DFT results

With r²SCAN, we obtain for La2MgPd4Sn3 (No. 115) a unit cell volume (10 atoms) of 224.9 Å³ and a volume per atom of 22.49 Å³.

With GGA-PBEsol, we obtain for LiSr2NTe (No. 123) a unit cell volume of 115.2 Å³ and a number of formula units Z of 1.